First-principles data

Within r2SCAN, Y6AlS4 (Cmcm) is found to have a minimum Y–S interatomic distance of 2.71 angstrom and a minimum Y–Al interatomic distance of 3.01 angstrom.
Within r2SCAN, beta-Er(BH4)3 is found to have a minimum B–H interatomic distance of 1.22 angstrom and a minimum Er–H interatomic distance of 2.28 angstrom.
ScPd6As (P4/mmm) was studied in r2SCAN, where its minimum Pd–As interatomic distance equals 2.77 angstrom, its shortest Pd–Pd bond length equals 2.77 angstrom and its minimum Sc–Pd interatomic distance equals 2.79 angstrom.
LiCa2Si3 (Pnnm) was studied in r2SCAN, where its shortest Si–Si bond length equals 2.33 angstrom, its minimum Li–Si interatomic distance equals 2.68 angstrom and its minimum Ca–Si interatomic distance equals 2.96 angstrom.
Within r2SCAN, Y10Ta4O25 (Pm) is found to have a minimum Ta–O interatomic distance of 1.91 angstrom and a minimum Y–O interatomic distance of 2.17 angstrom.
WMoTe2Se2 (P-6m2) was studied in r2SCAN+rVV10, where its minimum W–Se interatomic distance equals 2.56 angstrom and its minimum Mo–Te interatomic distance equals 2.70 angstrom.
Within r2SCAN, K4B10O15(OH)4 (C2/c) is found to have a minimum H–O interatomic distance of 0.98 angstrom, a minimum B–O interatomic distance of 1.35 angstrom and a minimum K–O interatomic distance of 2.69 angstrom.
Within r2SCAN, CrCmOS2 (C2/m) is found to have a minimum Cr–O interatomic distance of 1.96 angstrom, a minimum Cm–O interatomic distance of 2.30 angstrom and a minimum Cr–S interatomic distance of 2.42 angstrom.
Within r2SCAN, MgNiSn (Pnma) is found to have a minimum Ni–Sn interatomic distance of 2.53 angstrom and a minimum Mg–Ni interatomic distance of 2.66 angstrom.
Within r2SCAN+rVV10, C10H4Cl2N2S (P-1) is found to have a minimum C–H interatomic distance of 1.08 angstrom, a minimum C–N interatomic distance of 1.29 angstrom, a shortest C–C bond length of 1.37 angstrom, a minimum N–S interatomic distance of 1.63 angstrom and a minimum C–Cl interatomic distance of 1.71 angstrom.
Within r2SCAN, CaSnS3 (Pnma) is found to have a minimum Sn–S interatomic distance of 2.46 angstrom and a minimum Ca–S interatomic distance of 2.94 angstrom.
Within r2SCAN, Ba2Sr7Ca3 (P2/m) is found to have a minimum Sr–Ca interatomic distance of 4.00 angstrom, a shortest Sr–Sr bond length of 4.03 angstrom, a shortest Ba–Ba bond length of 4.20 angstrom and a shortest Ca–Ca bond length of 4.20 angstrom.
Ca3NiPd (P21/m) was studied in r2SCAN, where its shortest Ni–Ni bond length equals 2.24 angstrom, its minimum Ca–Ni interatomic distance equals 2.85 angstrom and its minimum Ca–Pd interatomic distance equals 2.97 angstrom.
Within r2SCAN, BaPtGe3 (I4mm) is found to have a minimum Pt–Ge interatomic distance of 2.54 angstrom and a minimum Ba–Ge interatomic distance of 3.40 angstrom.
Na2TcH9 (P-62m) was studied in r2SCAN, where its minimum Tc–H interatomic distance equals 1.64 angstrom and its minimum Na–H interatomic distance equals 2.38 angstrom.
TiTa14Ru (Cmmm) was studied in r2SCAN, where its minimum Ta–Ru interatomic distance equals 2.76 angstrom, its minimum Ti–Ta interatomic distance equals 2.80 angstrom and its shortest Ta–Ta bond length equals 2.83 angstrom.
Within r2SCAN, Zr3O3N2 (Cm) is found to have a minimum Zr–N interatomic distance of 2.04 angstrom and a minimum Zr–O interatomic distance of 2.04 angstrom.
Hf2ZrAgN (P4/mmm) was studied in r2SCAN, where its minimum Hf–N interatomic distance equals 2.20 angstrom, its minimum Zr–N interatomic distance equals 2.23 angstrom and its minimum Zr–Ag interatomic distance equals 3.11 angstrom.
gamma-Cu9Ga4 was studied in r2SCAN, where its shortest Cu–Cu bond length equals 2.45 angstrom and its minimum Cu–Ga interatomic distance equals 2.45 angstrom.
Within r2SCAN, ScTi2W (P4/mmm) is found to have a minimum Ti–W interatomic distance of 2.71 angstrom and a minimum Sc–Ti interatomic distance of 3.09 angstrom.
Sc3Nb2WC6 (C2/m) was studied in r2SCAN, where its minimum W–C interatomic distance equals 2.19 angstrom, its minimum Nb–C interatomic distance equals 2.22 angstrom and its minimum Sc–C interatomic distance equals 2.30 angstrom.
Within r2SCAN, LaPdGa2Al4 (P4/mmm) is found to have a shortest Ga–Ga bond length of 2.44 angstrom, a minimum Pd–Al interatomic distance of 2.55 angstrom and a minimum La–Ga interatomic distance of 3.27 angstrom.
NbVCoPt (Pmmm) was studied in r2SCAN, where its minimum Nb–Co interatomic distance equals 2.70 angstrom and its minimum V–Pt interatomic distance equals 2.70 angstrom.
Within r2SCAN, Sr3Zn5 (C2/m) is found to have a shortest Zn–Zn bond length of 2.49 angstrom and a minimum Sr–Zn interatomic distance of 3.20 angstrom.